| Crystal | Method | Remark | Result |
|---|---|---|---|
| β-(Al0.125Ga0.875)2O3/β-Al1.25In0.25Ga0.5O3, (−201) orientation, at the in-plane lattice constant of β-Al1.25In0.25Ga0.5O3 | a dielectric-dependent hybrid with spin–orbit coupling | this method failed a lab check: barrier for holes | valence band discontinuity ΔE_v (positive if higher in β-(Al0.125Ga0.875)2O3) 0.080 eV |
| Zn0.4375Cd0.5625S0.75Te0.25/In0.4375Ga0.5625As0.8125Sb0.1875, (110) orientation, at the in-plane lattice constant of InP | HSE06 with spin–orbit coupling | - | valence band discontinuity ΔE_v (positive if higher in Zn0.4375Cd0.5625S0.75Te0.25) -0.928 eV; computed band gap E_g of Zn0.4375Cd0.5625S0.75Te0.25 1.593 eV; computed band gap E_g of In0.4375Ga0.5625As0.8125Sb0.1875 0.523 eV |
| Sr0.5Pb0.5SnO3/KNbO3, (001) orientation, at the in-plane lattice constant of Sr0.5Pb0.5SnO3 | a dielectric-dependent hybrid with spin–orbit coupling | - | valence band discontinuity ΔE_v (positive if higher in Sr0.5Pb0.5SnO3) 0.236 eV; computed band gap E_g of Sr0.5Pb0.5SnO3 3.290 eV; computed band gap E_g of KNbO3 2.776 eV |
| KSbO3/LaAl0.75Sc0.25O3, (001) orientation, at the in-plane lattice constant of NdGaO3 | a dielectric-dependent hybrid with spin–orbit coupling | - | valence band discontinuity ΔE_v (positive if higher in KSbO3) -0.602 eV; computed band gap E_g of KSbO3 1.944 eV; computed band gap E_g of LaAl0.75Sc0.25O3 5.977 eV |
| Al0.5625Ga0.4375N/Al0.1875Ga0.8125N on GaN(0001) | HSE06 with spin–orbit coupling | this method failed a lab check: barrier for holes | valence band discontinuity ΔE_v (positive if higher in Al0.5625Ga0.4375N) -0.205 eV |
| K0.5Ag0.5NbO3/KNbO3, (001) orientation, at the in-plane lattice constant of SrTiO3 | a dielectric-dependent hybrid with spin–orbit coupling | - | valence band discontinuity ΔE_v (positive if higher in K0.5Ag0.5NbO3) 0.515 eV; computed band gap E_g of K0.5Ag0.5NbO3 2.588 eV; computed band gap E_g of KNbO3 2.983 eV |
| PbZr0.25Ti0.75O3/SrSnO3, (001) orientation, at the in-plane lattice constant of SrSnO3 | a dielectric-dependent hybrid with spin–orbit coupling | - | valence band discontinuity ΔE_v (positive if higher in PbZr0.25Ti0.75O3) 1.58 eV; computed band gap E_g of PbZr0.25Ti0.75O3 2.48 eV; computed band gap E_g of SrSnO3 4.28 eV |
| LaAl0.25Sc0.75O3/PbSnO3, (001) orientation, at the in-plane lattice constant of LaAl0.25Sc0.75O3 | a dielectric-dependent hybrid with spin–orbit coupling | - | valence band discontinuity ΔE_v (positive if higher in LaAl0.25Sc0.75O3) -0.375 eV; computed band gap E_g of LaAl0.25Sc0.75O3 6.285 eV; computed band gap E_g of PbSnO3 3.184 eV |